First-principles data

HfTaFe4 (P63mc) was studied in r2SCAN meta-GGA, where its unit-cell volume (Z = 2) equals 168.0 Å³.
AlGeO<sub>3</sub> (#162) was studied in SevenNet-l3i5 (machine-learned potential), where its unit-cell volume (10 atoms) equals 120.7 Å³ and its volume per atom equals 12.07 Å³.